According to DFT-r2SCAN, In2SiO5 (Pnnm) (at 600 K) has a heat-carrier mean free path (median) of 26 nm, a median velocity of the phonons responsible for heat conduction of 2.7 km/s and a median lifetime of the phonons responsible for heat conduction of 8.0 ps.
According to DFT-r2SCAN, the interface between a-SiO₂ and InGaP₂ (remark: a learned potential made the glass; this method failed its lab check) has a gate dielectric density of 2.308 g/cc and an electronic contribution to the insulator's dielectric constant of 2.179.
According to r2SCAN+rVV10, monoclinic C₁₅H₁₀CdO₆ (P2/c) has a cadmium 4d occupation number per atom of 10, a band center ε_4d − E_VBM of occupied Cd states of -6.58 eV, a hydrogen 1s occupation number per atom of 0.6, a band center ε_1s − E_VBM of occupied H states of -5.61 eV, a carbon 2p occupation number per atom of 2.7 and a band center ε_2p − E_VBM of occupied C states of -4.60 eV.
According to DFT-PBEsol, tetragonal Sc₂RuZn₂ (I4/mmm) (remark: without LO-TO splitting) has a maximum zone-center phonon frequency (no LO-TO splitting) of 309 cm-1.
At the DFT-r2SCAN level, orthorhombic BaYCuS₃ (Cmcm) (at 300 K) shows a median vg (heat carriers, highest-κ direction) of 1.9 km/s and a median lifetime of phonons carrying heat along the best-conducting direction of 8.1 ps.
At the DFT-r2SCAN level, orthorhombic Ca₂ZnAs₂ (Cmc2₁) shows an elastic modulus c11 of 127 GPa, an elastic modulus c12 of 35.3 GPa, an elastic modulus c13 of 30.4 GPa, an elastic modulus c22 of 91.4 GPa, an elastic modulus c23 of 35.0 GPa and an elastic modulus c33 of 65.5 GPa.
At the DFT-r2SCAN level, monoclinic Ca₈Rh₂Pd (Cm) shows a rhodium 4d occupation number per atom of 9.1, a Rh 4d-band center vs. EF (occupied states) of -1.80 eV, a palladium 4d occupation number per atom of 9.7 and a Pd 4d-band center vs. EF (occupied states) of -2.86 eV.
According to DFT-HSE06, A15 V₃Au (+2.4% biaxial strain in the (001) plane, other dimensions held) has a wavenumber of the lowest-lying optical phonon at the Brillouin zone centre (negative if imaginary) of 97.46 cm-1.